Calculated properties

r2SCAN+rVV10 gives single-layer MoSi2N4 in contact with Pt(100) an unrelaxed work of adhesion of 0.575 J/m², a height of the monolayer above the substrate surface of 2.97 Å, a WF of the contact of 5.795 eV and a vacuum level with the sheet relative to that without it of -1.034 eV.
r2SCAN+rVV10 predicts that single-layer WSe2 in contact with graphite has an unrelaxed work of adhesion of 0.333 J/m², a height of the monolayer above the substrate surface of 3.54 Å, a WF of the contact of 4.30 eV and a vacuum level with the sheet relative to that without it of 0.207 eV.